Calculated properties

Within HSE06, a vacancy on the O sublattice in Bi3ScO6 [R-3] (site 18f at 0.05 0.2 0.39) (remark: further charges may be stable) is found to have a (0/2+) level relative to the valence band maximum of 2.10 eV and a (0/2+) level's depth below the conduction band minimum of 1.36 eV.

A vacancy on the Bi sublattice in BiInO3 [Pnma] was studied in r²SCAN with HSE06 band edges (remark: further charges may be stable; The perfect crystal gains by a distortion that a defect or a carrier set off in another calculation, so it is probably unstable at 0 K, and these numbers are for the undistorted form), where its (1−/1+) level relative to the valence band maximum equals 0.83 eV, its (1−/1+) level's depth below the conduction band minimum equals 2.86 eV, its (3−/1−) level relative to the valence band maximum equals 0.93 eV and its (3−/1−) level's depth below the conduction band minimum equals 2.76 eV.

Within HSE06, a Sb-on-S antisite defect in Sb2S3 [P-1] (site 2i at 0.28 0.43 0.61) (remark: further charges may be stable) is found to have a (1+/3+) level relative to the valence band maximum of 0.42 eV, a (1+/3+) level's depth below the conduction band minimum of 2.02 eV, a (1−/1+) level relative to the valence band maximum of 1.32 eV and a (1−/1+) level's depth below the conduction band minimum of 1.12 eV.

Within HSE06, a N-on-Si antisite defect in orthorhombic BeSiN2 [Pna2_1] is found to have a (3−/2−) level relative to the valence band maximum of 4.79 eV and a (3−/2−) level's depth below the conduction band minimum of 1.71 eV.

Within r²SCAN+rVV10 with HSE06 band edges, a native Te interstitial in wurtzite CdTe is found to have a (0/1+) level relative to the valence band maximum of 0.37 eV and a (0/1+) level's depth below the conduction band minimum of 1.24 eV.

Within r²SCAN with HSE06 band edges, a Ga-on-Nb antisite defect in Sr2GaNbO6 [I4/m] is found to have a (2−/1−) level relative to the valence band maximum of 1.18 eV and a (2−/1−) level's depth below the conduction band minimum of 3.78 eV.

A vacancy on the O sublattice in Na2Ba2UO2S4 [P-1] was studied in HSE06 (remark: further charges may be stable), where its (1+/2+) level relative to the valence band maximum equals 0.24 eV, its (1+/2+) level's depth below the conduction band minimum equals 2.32 eV, its (0/1+) level relative to the valence band maximum equals 1.48 eV and its (0/1+) level's depth below the conduction band minimum equals 1.08 eV.

Within r²SCAN with HSE06 band edges, an Er-on-Hf substitution in baddeleyite-type HfO2 (remark: 4f levels left out) is found to have a (1−/0) level relative to the valence band maximum of 0.77 eV and a (1−/0) level's depth below the conduction band minimum of 4.92 eV.